Crystal  Symmetry  Method  R at λ = 450 nm [%]  R at λ = 550 nm [%]  R at λ = 633 nm [%]  R at λ = 650 nm [%]
orthorhombic Ga6Rh5  Immm  r2SCAN meta-GGA  44  48  58  58
tetragonal AlPd2MgLa  P4/nmm  r2SCAN meta-GGA  46  57  63  64
tetragonal Ni12Ti3Sb  P4/mmm  r2SCAN meta-GGA  65  63  66  66
SrPt2Au4  I4/mmm  r2SCAN meta-GGA  48  52  59  59
trigonal PtRhSr6  P-31c  r2SCAN meta-GGA  46  50  57  57
hexagonal Zn3Au2Sr  P6/mmm  r2SCAN meta-GGA  63  72  73  74
rhombohedral Al9Sr3Ba2  R-3m  r2SCAN meta-GGA  57  55  53  53
Pd3PtGe  C2/m  r2SCAN meta-GGA  53  57  62  63
orthorhombic Pd3BaSb  Imma  r2SCAN meta-GGA  51  48  52  51
tetragonal Al5Ti2Sc  I4/mmm  r2SCAN meta-GGA  54  56  57  58
MgNi4Au  F-43m  r2SCAN meta-GGA  56  57  62  62
hexagonal GdB2  P6/mmm  r2SCAN meta-GGA  38  36  38  38
NbGe2  I4/mmm  r2SCAN meta-GGA  57  54  52  52
monoclinic GaPdSr  P21/c  r2SCAN meta-GGA  51  56  62  63
orthorhombic Sn7Pt2Ca3  Cmmm  r2SCAN meta-GGA  50  53  59  60
tetragonal PdIr3  I4/mmm  r2SCAN meta-GGA  76  77  78  79